DFT results

Formula	Symmetry	Functional	Shear elastic modulus [GPa]	E [GPa]
hexagonal IrLa$_2$As$_2$	P6$_3$/mmc, no. 194	r²SCAN+rVV10	35	95